DFT results

[r2SCAN+U] KCaUBr6 (P-31c): magnetisation μ_0M = 0.10 T
[r2SCAN+U+rVV10] MnF5 (Pbcm): magnetisation μ_0M = 0.31 T
[DFT-r2SCAN] Ti5MnRu4 (P4/mmm): magnetisation μ_0M = 0.045 T, spin polarization ratio at the Fermi level = -37 %
[r2SCAN+U] Fe11InO16 (Cmcm): magnetisation μ_0M = 0.79 T
[DFT-r2SCAN] Ti3Rh2Sn3 (P-62m): magnetisation μ_0M = 0.045 T, spin polarization ratio at the Fermi level = 7 %
[DFT-r2SCAN] FeNiRhGa (F-43m): magnetisation μ_0M = 0.96 T, spin polarization ratio at the Fermi level = -60 %
[DFT-r2SCAN] ScFe2C2 (Fddd): magnetisation μ_0M = 0.11 T, spin polarization ratio at the Fermi level = 1 %
[DFT-r2SCAN] Fe3Pt13 (Amm2): magnetisation μ_0M = 0.74 T, spin polarization ratio at the Fermi level = -31 %
[DFT-r2SCAN] Fe3ZnSb8 (P2/m): magnetisation μ_0M = 0.031 T, spin polarization ratio at the Fermi level = 0.0 %
[r2SCAN+U] K3MoO4 (Pmn21): magnetisation μ_0M = 0.069 T
[DFT-r2SCAN] ZrRh2Au (P4/mmm): magnetisation μ_0M = 0.066 T, spin polarization ratio at the Fermi level = -32 %
[r2SCAN+U] PbMn2F8 (I-42m): magnetisation μ_0M = 0.63 T
[DFT-r2SCAN] ScMn10Si2 (Cmcm): magnetisation μ_0M = 0.084 T, spin polarization ratio at the Fermi level = -12 %
[DFT-r2SCAN] CeAgAu (P-6m2): magnetisation μ_0M = 0.23 T, spin polarization ratio at the Fermi level = 12 %
[r2SCAN+rVV10] NaAm3I8 (R-3m): magnetisation μ_0M = 0.47 T, spin polarization ratio at the Fermi level = 100 %
[DFT-r2SCAN] K4Ba3PaO8 (C2/m): magnetisation μ_0M = 0.037 T